Calculations on Y4GeS3 [R-3m] with anisotropic Eliashberg theory in PBEsol yield a T_c obtained by solving the anisotropic Eliashberg equations of 0.1 K.
Calculations on EuBiO4 (europium bismuth oxide) [P2/c] with r2SCAN+rVV10 yield a ΔE_f of -2.0 eV/atom.
Experimentally, the (0001) surface of Ru (P63/mmc) has a work function of 5.4 eV (hcp, single crystal, (0001) face). With r2SCAN, we obtain for the (0001) surface plane of hcp ruthenium metal [P6_3/mmc] a work function Φ of 5.0 eV.
With r2SCAN with spin-orbit coupling, we obtain for cinnabar-type mercuric selenide a r2SCAN-calculated Rashba SOC parameter α of the VB edge of 0.31 eV Å and a ΔE_valley (VBM, r2SCAN) of 0.000 meV.
With r2SCAN, we obtain for Rb2Tl2V2O7 (rubidium thallium vanadium oxide) [P-3m1] a D_calc of 5.40 g/cm^3 and an atomization energy per atom of 4.88 eV/atom.
With SevenNet-0 (machine-learned potential), we obtain for Mg2Ni3N (magnesium nickel nitride) [R-3m] a V/N of 11 Å3/atom.
With HSE06, we obtain for the Cs-K-Bi compound Cs2KBi [F-43m] a calculated band-gap energy of 0.9 eV.
With r2SCAN+rVV10, we obtain for TlBaBiSnTe5 [P3m1] a V/N of 35 Å3/atom.
With PBEsol, we obtain for rocksalt barium sulphide (at p = 1 GPa) a Voigt–Reuss–Hill shear modulus of 26.83 GPa, an E_Hill of 68.51 GPa, a c11 of 115.6 GPa, a c12 of 18.87 GPa and a c44 of 17.69 GPa.
With r2SCAN, we obtain for Ba2IrSiC6 [P-6m2] a width of the photon-energy interval showing hyperbolic behaviour of 0.24 eV, a CIE 1976 a,b chroma of 14, a color coordinate L* of 70, a color coordinate a* of 14, a colour coordinate b* of 0.00 and a minimum ħω_p over polarizations of 1.35 eV.
With r2SCAN, we obtain for ScMoGe (scandium molybdenum germanide) [P4/nmm] a V/N of 18 Å3/atom.
Calculations on Li3SF [R-3c] with r2SCAN yield a D_calc of 2.08 g/cm^3, a signed distance to the hull of all other phases (positive above) of 76 meV/atom and an atomization energy per atom of 3.81 eV/atom.
With a learned potential, harmonic, on a structure that the potential relaxed and DFT didn't, we obtain for Na8Ge7O18 [R-3] a minimum optical mode frequency at Γ from a machine-learning force field (MLFF, imaginary modes negative) of 52 cm⁻¹, an ω_max(Γ) (MLIP, no LO-TO splitting) of 947 cm⁻¹, a minimum phonon frequency over cell-doubling q-points with a machine-learned interatomic potential (negative values denote imaginary frequencies) of -117 cm⁻¹, an imaginary soft-mode frequency from an ML potential (most negative value, 0 if none) of -117 cm⁻¹ and a highest phonon frequency from a machine-learned interatomic potential of 989 cm⁻¹.
Calculations on CdI2-type palladium ditelluride (+1.6% (0001) biaxial strain) with r2SCAN (remark: without LO-TO splitting) yield a maximum zone-center phonon frequency (no LO-TO splitting) of 171 cm⁻¹.
Measurements on unstrained CdS (sphalerite, F-43m) find a band gap of 2.42 eV (298 K). Calculations on zincblende cadmium(II) sulfide [F-43m] (ε_biax = +4.5% in the (001) plane, all other strains zero) with GLLB-SC yield a calculated minimum direct band gap of 2.013 eV.
Calculations on hcp titanium with r2SCAN yield an in-plane ρλ product of 12.99 10⁻¹⁶ Ω m² and a c-axis resistivity scaling figure of merit (ρ_0λ) of 10.60 10⁻¹⁶ Ω m².